[DFT-r2SCAN] IrSnTe4 [C2/m], (010) slab, film thickness 6.1 Å: E_vac − EF = 4.98 eV
[DFT-r2SCAN] Mo2Tc2C3 [P63/mmc], (20-21) surface: E_vac − EF = 4.86 eV
[DFT-r2SCAN] C14 Laves phase EuMg2: number of electrons in occupied 5d states per Eu atom = 2.0, occupied Eu 5d band centre relative to EF = -1.34 eV, number of electrons in occupied 4f states per Eu atom = 6.9, occupied Eu 4f band centre relative to EF = -0.45 eV
[r2SCAN+U] MnGaPaO5 [C2/c]: density of states effective mass for electrons = 31 mₑ, effective density of states at the conduction band edge at 300 K = 4.4e+21 per cm³, energy offset of the next same-spin conduction band = 0.00 eV, hole effective mass = 3.1 mₑ, density of states effective mass of holes = 4.1 mₑ, effective density of states in the valence band at 300 K = 2.1e+20 per cm³
[DFT-r2SCAN] Au2Zn2In [P4/mbm], (100) surface, 3.9 Å film: mean nearest-neighbour (NN) spacing = 2.726 Å, slab thickness between the outermost nuclei = 2.258 Å, shortest interatomic contact = 2.686 Å
[r2SCAN+rVV10] ordered CuAlTe1.5Se0.5 [C2], evaluated at temperature T = 300 K: cubic anharmonic force as a percentage of the harmonic force at classical thermal displacements = 20, Γ_4ph as a percentage of Γ_total for heat-carrying phonons = 15, 100 × κC/(κP + κC) = 1
[DFT-r2SCAN] CaBi2Al2O7 [R32]: stiffness coefficient c11 = 124 GPa, stiffness coefficient c12 = 74.0 GPa, stiffness coefficient c13 = 21.5 GPa, stiffness coefficient c33 = 114 GPa, stiffness coefficient c44 = 19.6 GPa, stiffness coefficient c14 = 1.4 GPa
[r2SCAN+U] TlBaPuCl6 [Cc]: Pu spin moment magnitude (with SOC) = 4.56 Bohr magnetons, total spin magnetic moment with spin-orbit coupling = 4.85 μB per formula unit
[r2SCAN+U] NiMn2Ti3(PO4)6 [R3]: calculated minimum direct energy gap = 2.53 eV
[DFT-r2SCAN] Ni3SiH [Pm-3m]: magnetic moment per atom = 0.00 μB per atom
[r2SCAN+U] Sr2V3O8(OH) [P21/m]: stiffness coefficient c46 = 4.4 GPa
[DFT-r2SCAN] SrYCuSi3 [Fmmm]: electric field gradient Vzz at Cu = 3.65 ×10²¹ V/m², copper electric field gradient (EFG) asymmetry parameter = 0.01, magnitude of the Cu quadrupole coupling constant = 19.4 MHz, max. NQR freq. (Cu) = 9.72 MHz
[r2SCAN+rVV10] VH2(110)/Pb2OClF(001) (remark: this method failed a lab check: work of separation): work of separation (WoS) = 1.01 J/m2
[DFT-r2SCAN] Ba2Au7Zn12 [P-6]: intraband plasma frequency = 4.12 eV, √⟨v_F²⟩ = 6.88 ×10⁵ m/s, ρ0λ product = 21.7 ×10⁻¹⁶ Ω m², ωp,min = 3.08 eV, highest plasma frequency ωp in any direction = 5.66 eV, resistivity–mean free path product along the best axis = 11.8 ×10⁻¹⁶ Ω m²
[DFT-HSE06] Au2In2Sb [P-3m1], -4.5% strain along [11-20], no Poisson relaxation (remark: without LO-TO splitting): highest phonon wavenumber at q = 0 (without LO–TO splitting) = 150 cm-1
[DFT-r2SCAN] Bi3W2SbO12 [P1], Mössbauer hyperfine parameters of 121Sb: Sb Mössbauer isomer shift with respect to InSb = -6.35 mm/s, antimony nuclear quadrupole coupling e²Qq = 15.31 mm/s, electric field gradient Vzz at Sb = -34.9 ×10²¹ V/m², antimony electric field gradient (EFG) asymmetry parameter = 0.27